First-principles data

Crystal; Space group; Theory; Remark; Result
Ga₂ZnGeAs₄; No. 82; r²SCAN; -; "unit cell volume 362.2 Å³; number of formula units Z 2; volume per atom 22.64 Å³"
dicadmium stannate (Cd₂SnO₄); No. 12; DFT-LDA; -; "unit cell volume 180.3 Å³; number of formula units Z 2; volume per atom 12.88 Å³"
WPbO₃; No. 1; r²SCAN+U; -; "unit cell volume 292.4 Å³; number of atoms in the cell 20"
PdCo₃; No. 59; PET-OMat-S (machine-learned potential); -; "unit cell volume 96.46 Å³; number of formula units Z 2"
Co₂WVSi₂; No. 26; GGA-PBEsol; -; unit cell volume (12 atoms) 143.7 Å³
FeMo₂; No. 69; SevenNet-0 (machine-learned potential); -; unit cell volume (Z = 4) 171.2 Å³
Bi₆PtRu; No. 31; r²SCAN; -; "unit cell volume 452.6 Å³; number of atoms in the cell 16"
TiScO₃; No. 148; r²SCAN+U; -; "unit cell volume (hexagonal axes) 336.3 Å³; number of formula units Z 6"
CoBiGeO₅; No. 19; r²SCAN+U+rVV10; -; "unit cell volume 351.4 Å³; number of formula units Z 4; volume per atom 10.98 Å³"
Cu₂CaP₂; No. 139; r²SCAN; -; "unit cell volume 155.4 Å³; number of formula units Z 2"
Ra2La2MnW2O12; R-3m; r²SCAN+U; -; "unit cell volume (hexagonal axes, 57 atoms) 802.0 Å³; volume per atom 14.07 Å³"
niobium(V) fluoride (NbF₅); No. 12; RPBE; it relaxed far from the starting structure; unit cell volume (Z = 8) 1079 Å³
Al₃SiCP₂N; No. 1; MACE-MPA-0 (machine-learned potential); -; "unit cell volume 239.8 Å³; number of formula units Z 2; volume per atom 14.99 Å³"
Al₂Pt₂Ge; No. 164; r²SCAN; -; "unit cell volume (Z = 1) 82.30 Å³; volume per atom 16.46 Å³"
PaSe; No. 12; r²SCAN; -; unit cell volume (Z = 2) 97.48 Å³
SiS₃; No. 14; r²SCAN+rVV10; -; "unit cell volume 380.8 Å³; number of formula units Z 4"